Calculated properties

LuLiCs₂Sb₂ (P4̄m2, No. 115) / HSE06 / computed bandgap energy 1.91 eV